Computed values

Formula, Symmetry, Theory, Width of the hyperbolic region [eV], Interband ε_2 averaged over 800–2500 nm
LaRuZn2, "C2/c, No. 15", r²SCAN, 0.00, 30
Ta5Nb2, I4/mmm, r²SCAN, 0.00, 11
SrIn3Ga, "I4mm, No. 107", r²SCAN, 0.13, 26
CaIrAl6, "P4/mmm, No. 123", r²SCAN, 0.00, 37
Sr2Pt3AgZn4, "P-4m2, No. 115", r²SCAN, 0.00, 38
BaZn2, "C2/c, No. 15", r²SCAN, 0.00, 36
Mg6AgZn5, Cmmm, r²SCAN, 0.00, 57
VNiCuZn, P4mm, r²SCAN, 0.00, 44
Ti6NiS2, "P-62m, No. 189", r²SCAN, 0.00, 48
Y3Pd2Ag2, Cmmm, r²SCAN, 0.00, 28
Cu2Zn, "Cmcm, No. 63", r²SCAN, 0.00, 20
LaNiPdSnAs, P4/nmm, r²SCAN, 0.00, 36